DFT results

| Formula | Symmetry | Functional | ħω_po [meV] |
|---|---|---|---|
| Cs3Au3Bi2 | R-3m | phonons at Γ and the response to a field (r2SCAN+rVV10) | 6 |